Calculations on trigonal CN₂O₂V₂ (space group P3̄m1) with r2SCAN yield a heat capacity at constant volume (50 K) of 7.7 J/(mol K), a heat capacity at constant volume (100 K) of 37.1 J/(mol K), a heat capacity at constant volume (200 K) of 88.2 J/(mol K), a heat capacity at constant volume (298 K) of 116.9 J/(mol K), a heat capacity at constant volume (600 K) of 150.5 J/(mol K) and a heat capacity at constant volume (1000 K) of 163.1 J/(mol K).
Calculations on Na3Sc3CrTe8 (space group R-3m) with r2SCAN+rVV10 yield an energy above the convex hull of 44 meV atom⁻¹, a cohesive energy of 3.81 eV/atom, an electronic DOS g(EF) of 0.16 per eV per atom, a γ_band of 5.9 mJ/(mol K²), a density of 4.83 g/cc and a formation energy with SOC of -1.159 eV/atom.
With r2SCAN, we obtain for tetragonal AgHf₃Mn₂ (space group P4/mmm) an energy above the convex hull of 132 meV atom⁻¹, a cohesive energy of 4.75 eV/atom, an electronic DOS g(EF) of 0.58 per eV per atom, a γ_band of 8.22 mJ/(mol K²), a density of 12.27 g/cc and a formation energy with SOC of -0.025 eV/atom.
Calculations on Au12Zn5Al2 (space group C2/m) with r2SCAN yield an energy above the convex hull of 20 meV atom⁻¹, a cohesive energy of 3.14 eV/atom, an electronic DOS g(EF) of 0.25 per eV per atom, a γ_band of 11.2 mJ/(mol K²), a density of 14.23 g/cc and a formation energy with SOC of -0.228 eV/atom.
Calculations on BaRh2Bi2 (space group I4/mmm) with r2SCAN+rVV10 yield an energy above the convex hull of 68 meV atom⁻¹, a cohesive energy of 4.26 eV/atom, an electronic DOS g(EF) of 0.99 per eV per atom, a γ_band of 11.65 mJ/(mol K²), a density of 9.68 g/cc and a formation energy with SOC of -0.428 eV/atom.
Calculations on trigonal Al₃Pt₂ (space group P3̄m1) with r2SCAN yield a heat capacity at constant volume (50 K) of 28.0 J/(mol K), a heat capacity at constant volume (100 K) of 65.0 J/(mol K), a heat capacity at constant volume (200 K) of 101.0 J/(mol K), a heat capacity at constant volume (298 K) of 112.5 J/(mol K), a heat capacity at constant volume (600 K) of 121.5 J/(mol K) and a heat capacity at constant volume (1000 K) of 123.5 J/(mol K).
With r2SCAN, we obtain for tetragonal LaMgSi₂ (space group I4₁/amd) a vibrational entropy at 50 K of 8.0 J/(mol K), a vibrational entropy at 100 K of 32.0 J/(mol K), a vibrational entropy at 200 K of 79.2 J/(mol K), a vibrational entropy at 298 K of 113.6 J/(mol K), a vibrational entropy at 600 K of 179.6 J/(mol K) and a vibrational entropy at 1000 K of 229.6 J/(mol K).
Calculations on TiNiSi-type GeMnNi with r2SCAN yield an energy above the convex hull of 14 meV atom⁻¹, a cohesive energy of 4.24 eV/atom, an electronic DOS g(EF) of 0.45 per eV per atom, a γ_band of 3.18 mJ/(mol K²) and a density of 7.83 g/cc.